DFT results

formula	symmetry	theory	remark	result
PdTe5	No. 2	r2SCAN meta-GGA	-	cell volume 175.9 Å³; number of atoms in the cell 6; volume per atom 29.31 Å³
NiHgAl4	R-3m	DFT (PBEsol)	-	unit-cell volume (hexagonal axes, 18 atoms) 312.9 Å³
Al2Ga3NP4	No. 8	DFT (PBEsol)	-	unit cell volume 361.8 Å³; number of atoms in the cell 20
ordered Mg0.75Hg0.25Te	No. 215	DFT-LDA	-	cell volume V 261.9 Å³; number of atoms in the cell 8
S2SeZn3	No. 9	Stillinger-Weber (force field)	-	volume of the conventional unit cell 504.6 Å³; number of atoms in the cell 24
high-temperature La2O6W	-	r2SCAN meta-GGA	-	unit-cell volume (Z = 6) 814.9 Å³
orthorhombic CHN	No. 44	HSE06+D3	doubtful: two programs disagree under rVV10	cell volume V (Z = 2) 82.15 Å³
Cl4Cs2O2Os	No. 12	SevenNet-l3i5+D3(BJ) (machine-learned potential)	-	unit-cell volume 490.3 Å³; number of formula units Z 2
CMoNNb	No. 160	DFT (PBE)	-	cell volume V (hexagonal axes, 12 atoms) 130.0 Å³
Ba6CaMg	I4/mmm	DFT (PBEsol)	-	cell volume V (16 atoms) 815.4 Å³
Sc3Zr	No. 187	r2SCAN meta-GGA	-	volume of the unit cell (4 atoms) 97.89 Å³; volume per atom 24.47 Å³
Ga5RuU	No. 123	DFT (PBEsol)	-	volume of the unit cell 122.7 Å³; number of formula units Z 1
Na2InLaIBr5	P1	PET-MAD-S 1.6 (machine-learned potential)	-	unit cell volume (10 atoms) 359.6 Å³
Ba4Ga2Ni2O9	No. 69	PBE+U	-	unit cell volume (Z = 4) 1052 Å³; volume per atom 15.47 Å³
Mg2Cd2TeS3	Cm	MACE-MPA-0+D3(BJ) (machine-learned potential)	-	cell volume 419.1 Å³; number of atoms in the cell 16
O3Sn2	No. 14	optB86b-vdW	-	unit cell volume (Z = 4) 306.0 Å³